BiTeO4 (C2), 600 K; DFT (r2SCAN); lattice thermal conductivity within one 100 nm grain (a) 1.2 W/(m K); lattice thermal conductivity within one 100 nm grain (b) 0.72 W/(m K); lattice thermal conductivity within one 100 nm grain (c) 0.91 W/(m K)
Ca3(BO3)P (P6_3/mmc), 600 K; DFT (r2SCAN); lattice thermal conductivity within one 100 nm grain (a) 1.6 W/(m K); lattice thermal conductivity within one 100 nm grain (b) 1.6 W/(m K); lattice thermal conductivity within one 100 nm grain (c) 1.5 W/(m K)
12R-Cs2NaFeF6, 300 K; r2SCAN+U; lattice thermal conductivity within one 100 nm grain (a) 0.95 W/(m K); lattice thermal conductivity within one 100 nm grain (b) 0.95 W/(m K); lattice thermal conductivity within one 100 nm grain (c) 0.83 W/(m K)
YTiO3F (C2/m), 600 K; DFT (r2SCAN); lattice thermal conductivity within one 100 nm grain (a) 1.9 W/(m K); lattice thermal conductivity within one 100 nm grain (b) 3.0 W/(m K); lattice thermal conductivity within one 100 nm grain (c) 1.5 W/(m K)
YScN2 (R-3m), 600 K; DFT (r2SCAN); lattice thermal conductivity within one 100 nm grain (a) 5.8 W/(m K); lattice thermal conductivity within one 100 nm grain (b) 5.8 W/(m K); lattice thermal conductivity within one 100 nm grain (c) 5.0 W/(m K)
ZnS (P3m1), 600 K; DFT (r2SCAN); lattice thermal conductivity within one 100 nm grain (a) 6.1 W/(m K); lattice thermal conductivity within one 100 nm grain (b) 6.1 W/(m K); lattice thermal conductivity within one 100 nm grain (c) 4.8 W/(m K)
AgCoO2 (P6_3/mmc), 600 K; r2SCAN+U; lattice thermal conductivity within one 100 nm grain (a) 30 W/(m K); lattice thermal conductivity within one 100 nm grain (b) 30 W/(m K); lattice thermal conductivity within one 100 nm grain (c) 12 W/(m K)
Y2CoTiO6 (P2_1/c), 300 K; r2SCAN+U; lattice thermal conductivity within one 100 nm grain (a) 3.4 W/(m K); lattice thermal conductivity within one 100 nm grain (b) 3.3 W/(m K); lattice thermal conductivity within one 100 nm grain (c) 3.1 W/(m K)
CoO (R-3m), 600 K; r2SCAN+U; lattice thermal conductivity within one 100 nm grain (a) 6.3 W/(m K); lattice thermal conductivity within one 100 nm grain (b) 6.3 W/(m K); lattice thermal conductivity within one 100 nm grain (c) 8.1 W/(m K)
BiCoRuO6 (P312), 300 K; r2SCAN+U (remark: metallic, and in good metals electrons carry most of the heat; the lattice part leaves out scattering by electrons, so may be too high); lattice thermal conductivity within one 100 nm grain (a) 4.0 W/(m K); lattice thermal conductivity within one 100 nm grain (b) 4.0 W/(m K); lattice thermal conductivity within one 100 nm grain (c) 3.2 W/(m K)
Sr2ZnAsP (Cmc2_1), 600 K; r2SCAN+rVV10; lattice thermal conductivity within one 100 nm grain (a) 1.1 W/(m K); lattice thermal conductivity within one 100 nm grain (b) 0.48 W/(m K); lattice thermal conductivity within one 100 nm grain (c) 0.76 W/(m K)
AgPtIrO6 (P-31c), 300 K; DFT (r2SCAN) (remark: metallic, and in good metals electrons carry most of the heat; the lattice part leaves out scattering by electrons, so may be too high); lattice thermal conductivity within one 100 nm grain (a) 8.6 W/(m K); lattice thermal conductivity within one 100 nm grain (b) 8.6 W/(m K); lattice thermal conductivity within one 100 nm grain (c) 2.3 W/(m K)
VOF (P2_1), 300 K; r2SCAN+U; lattice thermal conductivity within one 100 nm grain (a) 7.6 W/(m K); lattice thermal conductivity within one 100 nm grain (b) 8.3 W/(m K); lattice thermal conductivity within one 100 nm grain (c) 12 W/(m K)
Ca4LuO(BO3)3 (Cm), 300 K; DFT (r2SCAN); lattice thermal conductivity within one 100 nm grain (b) 1.3 W/(m K); lattice thermal conductivity within one 100 nm grain (c) 2.1 W/(m K)
Sr2Hf3S8 (C2/m), at 600 K; r2SCAN+rVV10; lattice thermal conductivity within one 100 nm grain (a) 1.1 W/(m K); lattice thermal conductivity within one 100 nm grain (b) 1.3 W/(m K); lattice thermal conductivity within one 100 nm grain (c) 1.5 W/(m K)
Na5AuO4 (C2/m), 300 K; DFT (r2SCAN); lattice thermal conductivity within one 100 nm grain (a) 5.2 W/(m K); lattice thermal conductivity within one 100 nm grain (b) 4.1 W/(m K); lattice thermal conductivity within one 100 nm grain (c) 5.4 W/(m K)
Tb2CuGe4O12 (P-1), 600 K; DFT (r2SCAN); lattice thermal conductivity within one 100 nm grain (a) 1.7 W/(m K); lattice thermal conductivity within one 100 nm grain (b) 1.9 W/(m K); lattice thermal conductivity within one 100 nm grain (c) 1.8 W/(m K)
BiCu2O2(AsO4) (Pnma), 600 K; DFT (r2SCAN); lattice thermal conductivity within one 100 nm grain (a) 1.1 W/(m K); lattice thermal conductivity within one 100 nm grain (b) 2.5 W/(m K); lattice thermal conductivity within one 100 nm grain (c) 0.99 W/(m K)
Ag3NSeO3 (R3c), 300 K; DFT (r2SCAN); lattice thermal conductivity within one 100 nm grain (a) 0.77 W/(m K); lattice thermal conductivity within one 100 nm grain (b) 0.77 W/(m K); lattice thermal conductivity within one 100 nm grain (c) 0.85 W/(m K)
Hf2TiPt4Sb4 (I-42m), 300 K; DFT (r2SCAN); lattice thermal conductivity within one 100 nm grain (a) 5.3 W/(m K); lattice thermal conductivity within one 100 nm grain (b) 5.3 W/(m K); lattice thermal conductivity within one 100 nm grain (c) 3.9 W/(m K)
Cu2ScGaO4 (P-3m1), 600 K; DFT (r2SCAN); lattice thermal conductivity within one 100 nm grain (a) 4.9 W/(m K); lattice thermal conductivity within one 100 nm grain (b) 4.9 W/(m K); lattice thermal conductivity within one 100 nm grain (c) 6.9 W/(m K)
CuMgP2O7 (P-1), 600 K; DFT (r2SCAN); lattice thermal conductivity within one 100 nm grain (a) 2.3 W/(m K); lattice thermal conductivity within one 100 nm grain (b) 2.6 W/(m K); lattice thermal conductivity within one 100 nm grain (c) 1.9 W/(m K)
Mg3WN3 (Cmcm), 600 K; DFT (r2SCAN); lattice thermal conductivity within one 100 nm grain (a) 3.9 W/(m K); lattice thermal conductivity within one 100 nm grain (b) 3.8 W/(m K); lattice thermal conductivity within one 100 nm grain (c) 3.5 W/(m K)
MnAl2Se2S2 (C2), 600 K; DFT (r2SCAN); lattice thermal conductivity within one 100 nm grain (a) 2.1 W/(m K); lattice thermal conductivity within one 100 nm grain (b) 2.6 W/(m K); lattice thermal conductivity within one 100 nm grain (c) 2.2 W/(m K)
Sr3P2S8 (R-3c), 300 K; r2SCAN+rVV10; lattice thermal conductivity within one 100 nm grain (a) 0.58 W/(m K); lattice thermal conductivity within one 100 nm grain (b) 0.58 W/(m K); lattice thermal conductivity within one 100 nm grain (c) 0.82 W/(m K)
Ba3SrMg2Si4O14 (Cm), at 300 K; DFT (r2SCAN); lattice thermal conductivity within one 100 nm grain (a) 2.2 W/(m K); lattice thermal conductivity within one 100 nm grain (b) 2.2 W/(m K); lattice thermal conductivity within one 100 nm grain (c) 1.5 W/(m K)
Ta2Pd3S8 (Pbam), 300 K; DFT (r2SCAN); lattice thermal conductivity within one 100 nm grain (a) 1.5 W/(m K); lattice thermal conductivity within one 100 nm grain (b) 1.3 W/(m K); lattice thermal conductivity within one 100 nm grain (c) 20 W/(m K)
AgTa3O8 (Ibam), at 600 K; DFT (r2SCAN); lattice thermal conductivity within one 100 nm grain (a) 2.3 W/(m K); lattice thermal conductivity within one 100 nm grain (b) 1.9 W/(m K); lattice thermal conductivity within one 100 nm grain (c) 2.1 W/(m K)
NiCo2SiO4 (Cm), at 300 K; r2SCAN+U; lattice thermal conductivity within one 100 nm grain (a) 4.5 W/(m K); lattice thermal conductivity within one 100 nm grain (b) 7.1 W/(m K); lattice thermal conductivity within one 100 nm grain (c) 4.4 W/(m K)
InS (C2/m), 600 K; r2SCAN+rVV10; lattice thermal conductivity within one 100 nm grain (a) 2.8 W/(m K); lattice thermal conductivity within one 100 nm grain (b) 2.2 W/(m K); lattice thermal conductivity within one 100 nm grain (c) 0.91 W/(m K)
CaTi2O5 (Pmmn), at 600 K; DFT (r2SCAN); lattice thermal conductivity within one 100 nm grain (a) 4.3 W/(m K); lattice thermal conductivity within one 100 nm grain (b) 2.7 W/(m K); lattice thermal conductivity within one 100 nm grain (c) 2.2 W/(m K)
SrPd3O6 (Cmmm), 600 K; DFT (r2SCAN); lattice thermal conductivity within one 100 nm grain (a) 9.2 W/(m K); lattice thermal conductivity within one 100 nm grain (b) 7.9 W/(m K); lattice thermal conductivity within one 100 nm grain (c) 11 W/(m K)